When TiTa2Ru5Al2 (P4/mmm) is calculated with DFT-LDA, the density of states N(E) averaged over approximately EF ± 0.4 eV is 0.447 states/eV per atom.

We ran DFT (r2SCAN) on Nb substituting for V (8-fold site) in V7Sn (I4/mmm) (1 in 28) and found that its density of states N(E) averaged over approximately EF ± 0.4 eV is 1.106 states/eV per atom.

We ran DFT (r2SCAN) on PdCo4 (No. 71) and found that its density of states N(E) averaged over approximately EF ± 0.4 eV is 0.814 states/eV per atom, its spin polarization around the Fermi energy is -68.70 % and its largest atomic spin magnetic moment is 1.962 μ_B.

We ran DFT (PBEsol) on neutral Sb on the Te site (site 1 of 2) in Y6Si2SbTe3 (No. 2) (supercell size: 36 atoms) and found that its density of states N(E) averaged over approximately EF ± 0.4 eV is 0.218 states/eV per atom.